Crystal	Symmetry	Functional	Result
Cr1 Cu2 O5 Sr2	Immm	PBE+U	volume of the conventional unit cell (Z = 2) 261.8 Å³; volume per atom 13.09 Å³
Ge1 Hf1 O3	Pm-3m	LDA	unit cell volume 65.59 Å³; number of formula units Z 1
NaSc(HPO4)2	Cc	r2SCAN	unit cell volume 1298 Å³; number of formula units Z 8; volume per atom 11.59 Å³
La2Al3Sn3	Pmmm	r2SCAN	cell volume (Z = 1) 199.4 Å³
Br6 Mn1 Sn1 Tl1	P312	r2SCAN+U+rVV10	unit cell volume (Z = 1) 301.5 Å³
chernovite-(Y) (yttrium arsenate)	-	r2SCAN+rVV10	unit-cell volume 311.8 Å³; number of formula units Z 4
Ag1 Cu2 Ni3 Sb2	R3m	MACE-MPA-0 (machine-learned potential)	conventional cell volume (hexagonal axes, Z = 3) 355.2 Å³
Zn2CdHg4STe6	Cm	PET-MAD-S 1.6 (machine-learned potential)	unit cell volume 888.0 Å³; number of atoms in the cell 28
Al1 B2 La1 O6	R-3	r2SCAN	volume of the conventional unit cell (hexagonal axes) 316.2 Å³; number of atoms in the cell 30; volume per atom 10.54 Å³
Ba1 Cs2 Pb2 Te4	C2/m	HSE06	conventional cell volume (Z = 2) 813.2 Å³
Au1 In1 Sb2	P3m1	r2SCAN	cell volume V (4 atoms) 126.9 Å³; volume per atom 31.72 Å³
hcp gold	-	r2SCAN	cell volume V 35.19 Å³; number of atoms in the cell 2